## cobalt aluminum boride CoAlB [No. 12]
r2SCAN meta-GGA results
total spin moment: 0.14 μB per formula unit

## Nb4Ti4Pb3Ba4O24 [No. 111]
r2SCAN meta-GGA results
magnetic moment: 0.00 μB per formula unit